Calculated properties

Ti2CO (P4/mmm) was studied in DFT (r2SCAN), where its density of states within about 0.2 eV of the Fermi level equals 0.442 states/eV per atom and its mean Fermi velocity equals 5.730 10⁵ m/s.

Within DFT (PBEsol), Al2W5 (R-3m) is found to have a density of states within about 0.2 eV of the Fermi level of 0.772 states/eV per atom, a shear modulus (Hill average) of 77.52 GPa, a Young's modulus (Hill average) of 208.7 GPa, an elastic constant C11 of 386.1 GPa, an elastic constant C12 of 166.2 GPa and an elastic constant C13 of 116.9 GPa.

Within DFT (PBEsol), Nb2Zr4B3C (C2) is found to have a density of states within about 0.2 eV of the Fermi level of 0.692 states/eV per atom, a shear modulus (Hill average) of 58.75 GPa, a Young's modulus (Hill average) of 156.9 GPa, a Poisson's ratio (Hill average) of 0.336, a longitudinal speed of sound in a polycrystal of 6.061 km/s and a transverse speed of sound in a polycrystal of 3.015 km/s.

Within DFT-LDA, the (100) surface of ScNi2B2C (I4/mmm) (8.4 Å film) is found to have a density of states within about 0.2 eV of the Fermi level of 0.577 states/eV per atom.

ordered Sn0.25Si0.75 (P-6m2) was studied in DFT (PBEsol), where its density of states within about 0.2 eV of the Fermi level equals 0.122 states/eV per atom.

Within hybrid DFT (HSE06), ordered TiSi0.5Ge0.5 (P2/m) is found to have a density of states within about 0.2 eV of the Fermi level of 0.336 states/eV per atom, a mean Fermi velocity of 4.444 10⁵ m/s, a shear modulus (Hill average) of 42.86 GPa, a Young's modulus (Hill average) of 115.8 GPa, a Poisson's ratio (Hill average) of 0.351 and a longitudinal speed of sound in a polycrystal of 5.893 km/s.

Within DFT-LDA, HfCuIn (P63mc) is found to have a density of states within about 0.2 eV of the Fermi level of 0.264 states/eV per atom.

Within DFT (PBEsol), Pd2AgSn (P4/mmm) is found to have a density of states within about 0.2 eV of the Fermi level of 0.436 states/eV per atom, an elastic constant C11 of 145.6 GPa, an elastic constant C12 of 152.3 GPa, an elastic constant C13 of 130.4 GPa, an elastic constant C33 of 181.6 GPa and an elastic constant C44 of 44.15 GPa.